First-principles data

When the (11-20) surface plane of trigonal Ca2 N2 Sr1 [P-3m1, #164] (7.9 Å thick film) is calculated with hybrid DFT (HSE06), the surface energy is 1.01 J/m2.